Calculated properties

Calculations on cubic AmPuBa2O6 (Fm-3m, no. 225) with r²SCAN shifted to the HSE06 gap yield a linear absorption coefficient (direct transitions, 589 nm) of 0.00 per μm and an ideal PCE at 0.5 μm absorber thickness (direct transitions only) of 7.0 %.